Calculated properties

We ran r²SCAN+U shifted to the HSE06 gap on La2CuFeO6 (space group R-3) and found that its calculated absorption onset relative to the band gap is 0.46 eV, its lowest photon energy with direct absorption coefficient α_dir ≥ 10 μm⁻¹ is 1.95 eV, its α_direct at λ = 589 nm is 59 per μm and its ideal solar cell efficiency for a 0.5 μm thick absorber with direct absorption only is 17.9 %. When Ag2PbMnF8 (space group P2/m) is calculated with r²SCAN+U shifted to the HSE06 gap, the calculated absorption onset relative to the band gap is 0.12 eV, the lowest photon energy with direct absorption coefficient α_dir ≥ 10 μm⁻¹ is 2.61 eV, the α_direct at λ = 589 nm is 0.00 per μm and the ideal solar cell efficiency for a 0.5 μm thick absorber with direct absorption only is 14.2 %.